DFT results

Ba6HfO8 [Fm-3m] (at 1 GPa) was studied in PBEsol, where its frequency of the lowest Γ-point optical mode (negative values denote imaginary frequencies) equals 22.22 cm⁻¹, its average electronic part of the relative permittivity equals 3.995, its n_avg (long-wavelength limit, mean over directions) equals 1.999 and its birefringence n∥ − n⊥ relative to the optic axis equals 0.000.

Within r2SCAN+rVV10, a neutral V interstitial in TlMnVBr6 [P312] (27-atom cell, from the pure elements) (remark: doubtful: it includes the strain energy of another functional's geometry) is found to have a formation energy E_f of -1.04 eV.

Al2Mo5Pt [P-4m2, No. 115] was studied in r2SCAN+SOC, where its mean density of states in a window of roughly ±0.2 eV centred on EF equals 0.695 states/eV per atom.

GeLaS4Tl [P21/m, No. 11] was studied in r2SCAN+rVV10, where its electron effective mass along b equals 0.50 m0, its electron effective mass me* at 9° to [10−1] equals 0.64 m0 and its electron effective mass me* at 6° to [101] equals 1.2 m0.

Within r2SCAN+rVV10, amorphous B54Al28Mg13Si5 oxynitride with 25% N (remark: a learned potential made the glass) is found to have a specific heat capacity in the harmonic approximation at 500 K of 1.14 J/(g K) and a specific heat capacity in the harmonic approximation at 600 K of 1.22 J/(g K).

a-Ge0.42Te0.58 was studied in r2SCAN with HSE06's shift (remark: a learned potential made the glass), where its index of refraction (n) for 1550 nm light equals 4.822.

GaNi6Zr2 [P-3m1, No. 164] was studied in r2SCAN, where its interband imaginary permittivity ε″ at 3 eV equals 15 and its interband imaginary permittivity ε″ at 5 eV equals 8.2.

Within r2SCAN, La2FeCuC [P4/mmm] is found to have a largest magnetic moment from the spin density integrated over an atomic sphere of 2.01 μ_B.

Within r2SCAN, AgNb2Pt9 [P4/mmm, No. 123] is found to have a DOS at the Fermi level (SOC included) of 0.45 per eV per atom.

LaNaPb2Se5Sn [R3m, No. 160] was studied in r2SCAN, where its net magnetization equals 0.00 Bohr magnetons per atom.

Within r2SCAN+rVV10 and r2SCAN, CdSe [P63mc] is found to have an electron Fröhlich coupling constant of 0.372, an electron polaron stabilization energy of 9.6 meV, an electron-polaron mass m_pol of 0.10 m0, a hole polaron coupling constant (Froehlich alpha) of 0.994 and a polaron binding energy Ep (holes) of 26 meV.

Within PBEsol, GeSiTi2W2 [P4mm, No. 99] is found to have a product of resistivity and electron mean free path along the c direction of 18.27 10⁻¹⁶ Ω m².

NTa8Ti [P4/nmm, No. 129] was studied in r2SCAN, where its elastic shear modulus equals 72 GPa and its Young's modulus E equals 195 GPa.

P-3m1 Ho2O2Se(0001) with a P63/mmc InGaO3(0001) overlayer was studied in r2SCAN+rVV10 with HSE06 band edges (remark: 4f levels left out), where its valence-band edge of InGaO3 above that of Ho2O2Se equals -2.57 eV and its conduction-band edge of InGaO3 above that of Ho2O2Se equals -2.23 eV.

Within r2SCAN, GaNiTi [P63/mmc, No. 194] is found to have a principal component of the electric field gradient at the titanium site of -4.01 ×10²¹ V/m², an EFG asymmetry parameter η at the Ti site of 0.00, an absolute value of the nuclear quadrupole coupling constant of titanium of 23.9 MHz, a highest pure quadrupole resonance frequency of titanium of 5.13 MHz, a principal component of the electric field gradient at the nickel site of 3.69 ×10²¹ V/m² and an EFG asymmetry parameter η at the Ni site of 0.00.

Within r2SCAN+rVV10, a film of Cmcm scandium digermanide (010) on P63/m silicon nitride (10-10) (remark: this method failed a lab check: work of separation) is found to have a work of separation of 2.40 J/m2.